{"compound": "tetragonal BiCu3S4", "space_group": "I-42m", "system": "at 300 K", "method": "r²SCAN", "100 × F_cubic/F_harmonic at classical thermal displacements": 27, "% of heat-carrying phonon scattering from 4ph processes": 12, "percentage contribution of tunneling to thermal conductivity": 5}
{"compound": "orthorhombic V3O7", "space_group": "Pmmn", "system": "at 600 K", "method": "r²SCAN+U+rVV10", "100 × F_cubic/F_harmonic at classical thermal displacements": 22, "% of heat-carrying phonon scattering from 4ph processes": 14, "percentage contribution of tunneling to thermal conductivity": 15}